Simulation summary

Compound & Symmetry & Functional & Electric field gradient V_zz at Ag [×10²¹ V/m²] & EFG asymmetry parameter η at the Ag site & Electric field gradient V_zz at Nb [×10²¹ V/m²] & EFG asymmetry parameter η at the Nb site & Absolute value of the nuclear quadrupole coupling constant of niobium [MHz] & Highest nuclear quadrupole resonance frequency of niobium [MHz] \\
\hline
C4H4AgF4N2NbO & Cmce & r2SCAN+rVV10 & -19.2 & 0.30 & -3.98 & 1 & 30.8 & 4.70 \\